{"compound": "Fe7Si", "space_group": "I4/mmm", "system": "(100) surface, 3.9 Å film", "method": "HISS", "remark": "doubtful: the cells may be in different spin or electronic states, so their differences needn't come from the stated change", "magnetic moment per atom [μB/atom]": 2.5}
{"compound": "Co₃Ni", "space_group": "#221", "method": "r2SCAN meta-GGA", "magnetic moment per atom [μB/atom]": 1.6}
{"compound": "CrTiTe₄", "space_group": "#12", "method": "r2SCAN meta-GGA", "remark": "the magnetic order is undecided", "magnetic moment per atom [μB/atom]": 0.4}
{"compound": "Tl₂Ag₂US₄", "space_group": "#12", "method": "r2SCAN meta-GGA", "magnetic moment per atom [μB/atom]": 0.2}
{"compound": "Li₄VI₆F", "space_group": "#8", "method": "r2SCAN+U+rVV10", "magnetic moment per atom [μB/atom]": 0.0}
{"compound": "CrBiO₃", "space_group": "#221", "method": "vdW-DF", "magnetic moment per atom [μB/atom]": 0.0, "measured": "CrBiO3 (C2/c): saturation moment per atom = 0.01 μB (in a saturating field, approximate weak net moment of antiferromagnet, below 120 K)"}
{"compound": "Mg₆NiO₈", "space_group": "#225", "method": "r2SCAN+U", "magnetic moment per atom [μB/atom]": 0.0}
{"compound": "Ti₄Fe₂In₅", "space_group": "#10", "method": "r2SCAN meta-GGA", "magnetic moment per atom [μB/atom]": 0.0}
{"compound": "NbV₂Pd₉", "space_group": "#123", "method": "r2SCAN meta-GGA", "magnetic moment per atom [μB/atom]": 0.3}
{"compound": "Y₂GeS", "space_group": "#166", "method": "r2SCAN meta-GGA", "magnetic moment per atom [μB/atom]": 0.0}
{"compound": "Ag₂S₃", "space_group": "#43", "method": "HSE06 hybrid DFT", "magnetic moment per atom [μB/atom]": 0.0}
{"compound": "Ba₂FeScO₅", "space_group": "#11", "method": "r2SCAN+U", "magnetic moment per atom [μB/atom]": 0.0}
{"compound": "SmCsSe2", "space_group": "R-3m", "method": "PBEsol+U", "magnetic moment per atom [μB/atom]": 1.3}
{"compound": "FeIr2Rh", "space_group": "I-4m2", "method": "HISS", "magnetic moment per atom [μB/atom]": 1.0}
{"compound": "Pb₃MgSe₂S₂", "space_group": "#139", "method": "r2SCAN+rVV10", "magnetic moment per atom [μB/atom]": 0.0}
{"compound": "K₂BaPuO₄", "space_group": "#10", "method": "r2SCAN meta-GGA", "magnetic moment per atom [μB/atom]": 0.0}
{"compound": "Co2As", "space_group": "Amm2", "method": "r2SCAN meta-GGA", "magnetic moment per atom [μB/atom]": 0.0}
{"compound": "TbCo4Au", "space_group": "F-43m", "method": "DFT (PBEsol)", "magnetic moment per atom [μB/atom]": 1.9}
{"compound": "MnIrCoGe", "space_group": "#216", "method": "r2SCAN-L", "magnetic moment per atom [μB/atom]": 1.3}
{"compound": "NpIr₂", "space_group": "#227", "method": "DFT (PBEsol)", "magnetic moment per atom [μB/atom]": 1.1}
{"compound": "SnO", "space_group": "#146", "method": "r2SCAN+rVV10", "magnetic moment per atom [μB/atom]": 0.0}
{"compound": "orthorhombic NaBH₄", "method": "r2SCAN meta-GGA", "magnetic moment per atom [μB/atom]": 0.0}
{"compound": "KNpMoO₆", "space_group": "#163", "method": "r2SCAN meta-GGA", "magnetic moment per atom [μB/atom]": 0.2}
{"compound": "CoInAgCu₂", "space_group": "#63", "method": "WC", "magnetic moment per atom [μB/atom]": 0.3}
{"compound": "Y₂In₃", "space_group": "#127", "method": "r2SCAN meta-GGA", "magnetic moment per atom [μB/atom]": 0.0}
{"compound": "L12 CrPd₃", "method": "WC", "remark": "not the ground state", "magnetic moment per atom [μB/atom]": 0.7}
{"compound": "Mg₂AlCr₃S₈", "space_group": "#166", "method": "r2SCAN meta-GGA", "magnetic moment per atom [μB/atom]": 0.0}
{"compound": "Tl₂AgCrBr₆", "space_group": "#14", "method": "r2SCAN+U+rVV10", "magnetic moment per atom [μB/atom]": 0.0}
{"compound": "Li₂Tl₂PuS₄", "space_group": "#12", "method": "r2SCAN meta-GGA", "magnetic moment per atom [μB/atom]": 0.4}
{"compound": "FeAu₄PdSb", "space_group": "#123", "method": "HSE06 hybrid DFT", "remark": "not the ground state", "magnetic moment per atom [μB/atom]": 0.0}
{"compound": "TlNiOs₂O₈", "space_group": "#147", "method": "r2SCAN+U", "magnetic moment per atom [μB/atom]": 0.1}
{"compound": "Ta3Fe8Pt", "space_group": "R3m", "method": "r2SCAN meta-GGA", "magnetic moment per atom [μB/atom]": 1.4}